Task: estimate the PBEsol+DMFT at 600 K with a fixed double counting result for Co2NiSi3V3 in Amm2, orthorhombic (double counting: fixed, bands: pbesol, kelvin: 600).
Answer: magnetic ions' share of the states at the poorer edge of the gap by DMFT, taken as 0 if there is no gap or a wide band sets it 0.00 % and electronic heat capacity coefficient by DMFT 39.6 mJ/(mol K²)

Task: estimate the PBEsol+DMFT at 600 K with a fixed double counting result for NiRh2Sr2 in Cmce, orthorhombic (double counting: fixed, bands: pbesol, kelvin: 600).
Answer: magnetic ions' share of the states at the poorer edge of the gap by DMFT, taken as 0 if there is no gap or a wide band sets it 0.00 % and electronic heat capacity coefficient by DMFT 25.35 mJ/(mol K²)

Task: estimate the r2SCAN+DMFT at 600 K with a fixed double counting result for CoGeRh in Pnma, orthorhombic (double counting: fixed, bands: r2scan, kelvin: 600).
Answer: magnetic ions' share of the states at the poorer edge of the gap by DMFT, taken as 0 if there is no gap or a wide band sets it 0.00 % and electronic heat capacity coefficient by DMFT 10.5 mJ/(mol K²)

Q: What does PBEsol+DMFT at 600 K with a fixed double counting give for Fe2MgNiSc4 in I4/mmm, tetragonal (double counting: fixed, bands: pbesol, kelvin: 600)?
A: The magnetic ions' share of the states at the poorer edge of the gap by DMFT, taken as 0 if there is no gap or a wide band sets it is 0.00 % and the electronic heat capacity coefficient by DMFT is 46.4 mJ/(mol K²).

Task: estimate the PBEsol+DMFT at 600 K with a fixed double counting result for OsSb5Ti10 in I422, tetragonal.
Answer: magnetic ions' share of the states at the poorer edge of the gap by DMFT, taken as 0 if there is no gap or a wide band sets it 0.00 % and electronic heat capacity coefficient by DMFT 31.4 mJ/(mol K²)

Task: estimate the r2SCAN+DMFT at 600 K with a fixed double counting result for Al3Sb3Ti10 in Fmm2, orthorhombic (double counting: fixed, bands: r2scan, kelvin: 600).
Answer: magnetic ions' share of the states at the poorer edge of the gap by DMFT, taken as 0 if there is no gap or a wide band sets it 0.00 % and electronic heat capacity coefficient by DMFT 25.4 mJ/(mol K²)

Task: estimate the r2SCAN+DMFT at 600 K with a fixed double counting result for C3Nb2Ti2 in C2/m, monoclinic.
Answer: magnetic ions' share of the states at the poorer edge of the gap by DMFT, taken as 0 if there is no gap or a wide band sets it 0.00 % and electronic heat capacity coefficient by DMFT 5.46 mJ/(mol K²)

Q: What does PBEsol+DMFT at 600 K with a fixed double counting give for InNi2V2 in P4/mbm, tetragonal (double counting: fixed, bands: pbesol, kelvin: 600)?
A: The magnetic ions' share of the states at the poorer edge of the gap by DMFT, taken as 0 if there is no gap or a wide band sets it is 0.00 % and the electronic heat capacity coefficient by DMFT is 21.0 mJ/(mol K²).

Task: estimate the r2SCAN+DMFT at 600 K with a fixed double counting result for LuCoTl2 in Pmma (double counting: fixed, bands: r2scan, kelvin: 600).
Answer: magnetic ions' share of the states at the poorer edge of the gap by DMFT, taken as 0 if there is no gap or a wide band sets it 0.00 % and electronic heat capacity coefficient by DMFT 19.2 mJ/(mol K²)

Task: estimate the r2SCAN+DMFT at 600 K with a fixed double counting result for C3Ti2Zr2 in C2/m, monoclinic.
Answer: magnetic ions' share of the states at the poorer edge of the gap by DMFT, taken as 0 if there is no gap or a wide band sets it 0.00 % and electronic heat capacity coefficient by DMFT 6.622 mJ/(mol K²)

Task: estimate the r2SCAN+DMFT at 600 K with a fixed double counting result for CoFe3Si4Y2 in P-4m2, tetragonal (double counting: fixed, bands: r2scan, kelvin: 600).
Answer: magnetic ions' share of the states at the poorer edge of the gap by DMFT, taken as 0 if there is no gap or a wide band sets it 0.00 % and electronic heat capacity coefficient by DMFT 36 mJ/(mol K²)

Q: What does r2SCAN+DMFT at 600 K with a fixed double counting give for ErNbSi in P4/nmm (remark: 4f levels left out)?
A: The magnetic ions' share of the states at the poorer edge of the gap by DMFT, taken as 0 if there is no gap or a wide band sets it is 0.00 % and the electronic heat capacity coefficient by DMFT is 9 mJ/(mol K²).

Task: estimate the r2SCAN+DMFT at 600 K with a fixed double counting result for Ga6Ti in I4/mmm, tetragonal (double counting: fixed, bands: r2scan, kelvin: 600).
Answer: magnetic ions' share of the states at the poorer edge of the gap by DMFT, taken as 0 if there is no gap or a wide band sets it 0.00 % and electronic heat capacity coefficient by DMFT 7.14 mJ/(mol K²)

Task: estimate the r2SCAN+DMFT at 600 K with a fixed double counting result for Al11Ni12Si in P-3m1, trigonal.
Answer: magnetic ions' share of the states at the poorer edge of the gap by DMFT, taken as 0 if there is no gap or a wide band sets it 0.00 % and electronic heat capacity coefficient by DMFT 24 mJ/(mol K²)

Task: estimate the r2SCAN+DMFT at 600 K with a fixed double counting result for BCo7H9Sm5 in P4/nmm, tetragonal (double counting: fixed, bands: r2scan, kelvin: 600) (remark: 4f levels left out).
Answer: magnetic ions' share of the states at the poorer edge of the gap by DMFT, taken as 0 if there is no gap or a wide band sets it 0.00 % and electronic heat capacity coefficient by DMFT 81 mJ/(mol K²)

Task: estimate the r2SCAN+DMFT at 600 K with a fixed double counting result for Cr4Si5Ti2 in Ibam, orthorhombic.
Answer: magnetic ions' share of the states at the poorer edge of the gap by DMFT, taken as 0 if there is no gap or a wide band sets it 0.00 % and electronic heat capacity coefficient by DMFT 18.3 mJ/(mol K²)